DFT results

[r2SCAN+U and HSE06] elpasolite-type N2H8NaCrF6 (remark: has imaginary modes): ε_inf = 2.12, index of refraction (n) = 1.46, optical birefringence = 0.000, reflectance in the transparent region below the gap = 0.034, αe = 9.87 Å³ per formula unit, highest LO frequency of the IR-active modes = 3520 1/cm
[r2SCAN and r2SCAN+rVV10] CsSb (P212121): ε_inf = 6.86, ionic permittivity = 3.02, index of refraction (n) = 2.62, optical birefringence = 0.807, reflectance in the transparent region below the gap = 0.200, αe = 14.6 Å³ per formula unit
[r2SCAN] Tl3Ga9O2S13 (P-6): ε_inf = 5.49, ionic permittivity = 16.0, index of refraction (n) = 2.34, optical birefringence = 0.012, reflectance in the transparent region below the gap = 0.161, αe = 85.7 Å³ per formula unit
[r2SCAN and r2SCAN+rVV10] Ca2SrBa3S6 (C2/m): ε_inf = 4.53, ionic permittivity = 7.44, index of refraction (n) = 2.13, optical birefringence = 0.013, reflectance in the transparent region below the gap = 0.130, αe = 43.8 Å³ per formula unit
[PBEsol+U] CrCu2Ba2F12 (P-1): ε_inf = 2.97, ionic permittivity = 8.78, index of refraction (n) = 1.72, optical birefringence = 0.069, reflectance in the transparent region below the gap = 0.070, αe = 21.4 Å³ per formula unit
[r2SCAN] Ti3Na2O7 (P21/m): ε_inf = 4.18, ionic permittivity = 21.6, index of refraction (n) = 2.04, optical birefringence = 0.265, reflectance in the transparent region below the gap = 0.118, αe = 17.8 Å³ per formula unit
[HSE06] Li4As2O7 (P-1): ε_inf = 2.54, index of refraction (n) = 1.60, optical birefringence = 0.054, reflectance in the transparent region below the gap = 0.053, αe = 12.2 Å³ per formula unit
[r2SCAN] BaCaZnS3 (Cmcm): ε_inf = 4.81, ionic permittivity = 7.21, index of refraction (n) = 2.19, optical birefringence = 0.072, reflectance in the transparent region below the gap = 0.140, αe = 19.7 Å³ per formula unit
[HSE06] zircon-type HoPO4: ε_inf = 3.03, index of refraction (n) = 1.74, optical birefringence = 0.094, reflectance in the transparent region below the gap = 0.073, αe = 6.80 Å³ per formula unit
[r2SCAN and r2SCAN+rVV10] WMoS4 (Amm2): ε_inf = 10.9, ionic permittivity = 0.07, index of refraction (n) = 3.31, optical birefringence = 1.420, reflectance in the transparent region below the gap = 0.287, αe = 20.2 Å³ per formula unit